Computed values

According to r2SCAN, ZrZnGaAl (space group Pmmm) has a median phonon energy weighted by contribution to the resistivity at 77 K of 18 meV.
At the r2SCAN level, TmPt2Sn (space group P63/mmc) shows a median phonon energy weighted by contribution to the resistivity at 77 K of 11 meV.
According to PBEsol + spin-orbit coupling, TiW3 (space group Immm) has a median phonon energy weighted by contribution to the resistivity at 77 K of 18 meV.
At the PBEsol + spin-orbit coupling level, Pb$_{3}$Sr$_{2}$ (space group #127) shows a median phonon energy weighted by contribution to the resistivity at 77 K of 4.5 meV.
According to r2SCAN, CuInY (space group #189) has a median phonon energy weighted by contribution to the resistivity at 77 K of 11 meV.
According to r2SCAN, AgLaPd (space group #62) has a median phonon energy weighted by contribution to the resistivity at 77 K of 9.8 meV.
At the PBEsol + spin-orbit coupling level, SrAu2Al2 (space group P4/nmm) shows a median phonon energy weighted by contribution to the resistivity at 77 K of 5.9 meV.
At the r2SCAN level, AlCu$_{3}$Ge$_{4}$Sr$_{2}$ (space group #115) shows a median phonon energy weighted by contribution to the resistivity at 77 K of 12 meV.
At the r2SCAN level, tetragonal PSn shows a median phonon energy weighted by contribution to the resistivity at 77 K of 13 meV.
According to r2SCAN, HoPt (space group #62) has a median phonon energy weighted by contribution to the resistivity at 77 K of 9.4 meV.
According to r2SCAN, Ta4NiP (space group P4/mcc) has a median phonon energy weighted by contribution to the resistivity at 77 K of 14 meV.
According to r2SCAN, CaCu5-type Pt$_{5}$Sr has a median phonon energy weighted by contribution to the resistivity at 77 K of 9.6 meV.